Simulation summary

formula & symmetry & system & functional & result \\
\hline
HfCoNiGa & F-43m & (110) surface, 6.3 Å film & PBEsol+DMFT & electronic specific heat coefficient 10.216 mJ/(mol K²) \\
K3U3VSe8 & #166 & - & r2SCAN+rVV10 & energy above hull (E_hull) 24 meV per atom; E_coh 4.67 eV atom⁻¹; electronic DOS g(EF) 0.24 per eV per atom; γ_band 8.5 mJ/(mol K²); ρ 5.59 g/cc; DFT+SOC formation energy -1.511 eV atom⁻¹ \\